First-principles data

mullite-type SmMn₂O₅ by r2SCAN -> energy of formation -2.71 eV/atom